Computed values

compound & space group & functional & result \\
\hline
hexagonal In$_2$CuPd & P-6m2 & BEEF-vdW & volume of the conventional unit cell (Z = 1) 77.29 Å³ \\
AgGa & P-6m2 & PBE+D3(BJ) & volume of the conventional unit cell (2 atoms) 33.52 Å³ \\